First-principles data

According to r²SCAN, Ca3Zn8Sn3 (space group Immm) has a N(EF) of 0.35 per eV per atom.
At the r²SCAN level, Nb5V (space group C2/m) shows a N(EF) of 1.18 per eV per atom.
According to r²SCAN, Ni14GaSi (space group P4/mmm) has a N(EF) of 1.17 per eV per atom.
At the r2SCAN+rVV10 level, NiMnFeSe3 (space group P21/m) shows a N(EF) of 0.53 per eV per atom.
According to r²SCAN, TiPd12Al3 (space group P4/mmm) has a N(EF) of 0.64 per eV per atom.
According to r²SCAN, Nb2WCr (space group P4/mmm) has a N(EF) of 0.74 per eV per atom.
At the r²SCAN level, MgZnAl3 (space group P2_1/m) shows a N(EF) of 0.38 per eV per atom.
At the r²SCAN level, Sc6IrSn2 (space group P-62m) shows a N(EF) of 0.68 per eV per atom.
According to r²SCAN, Ca3MgIr3 (space group Cmcm) has a N(EF) of 0.29 per eV per atom.
At the r²SCAN level, ordered TiTa2.5Nb0.5 (space group I4/mmm) shows a N(EF) of 1.35 per eV per atom.
According to r²SCAN, Pt4AuSe8 (space group F-43m) has a N(EF) of 0.41 per eV per atom.
According to r²SCAN, SrPt2AlGe (space group P4/nmm) has a N(EF) of 0.54 per eV per atom.
At the r²SCAN level, VNiP (space group Pnma) shows a N(EF) of 0.50 per eV per atom.
At the r²SCAN level, Zr3Au2Zn9 (space group Immm) shows a N(EF) of 0.41 per eV per atom.
According to r²SCAN, YCu2Au4 (space group I4/mmm) has a N(EF) of 0.46 per eV per atom.
At the r²SCAN level, YSc2Ag3 (space group P4/mmm) shows a N(EF) of 0.67 per eV per atom.
At the r2SCAN+rVV10 level, YbY2Se4 (space group Pnma) shows a N(EF) of 0.38 per eV per atom.
At the r²SCAN level, Ti12AlSn3 (space group Pmmm) shows a N(EF) of 0.78 per eV per atom.
According to r²SCAN, Ca2LaNi (space group Cmcm) has a N(EF) of 0.98 per eV per atom.
According to r²SCAN, BaPd2Si2 (space group Cmcm) has a N(EF) of 0.27 per eV per atom.
At the r²SCAN level, Sc2ZnAl3 (space group P6_3/mmc) shows a N(EF) of 0.66 per eV per atom.
At the r²SCAN level, Sr3Pt4Ga7 (space group C2/m) shows a N(EF) of 0.34 per eV per atom.
According to r²SCAN, Rh2InSn2 (space group Pmmn) has a N(EF) of 0.42 per eV per atom.
According to r²SCAN, YNb2N4 (space group Cmcm) has a N(EF) of 0.18 per eV per atom.